WInAlO₆ (space group P312, trigonal)
functional: SevenNet-0+D3(BJ) (machine-learned potential)
speed of sound (shear waves, polycrystal): 3.671 km s⁻¹
θD from the mean sound velocity: 552.4 K

PtNiSc₂Sb₂ (space group P-4m2, tetragonal)
functional: DFT (r2SCAN)
speed of sound (shear waves, polycrystal): 2.827 km s⁻¹
θD from the mean sound velocity: 344.1 K

Hg₂Cd₂SeTe₃ (space group P1, triclinic)
functional: PET-OMat-S (machine-learned potential)
speed of sound (shear waves, polycrystal): 1.426 km s⁻¹
θD from the mean sound velocity: 145.6 K

Al₂Cu₂SeS₃ (space group C2, monoclinic)
functional: DFT-PBEsol
speed of sound (shear waves, polycrystal): 2.957 km s⁻¹
θD from the mean sound velocity: 371.0 K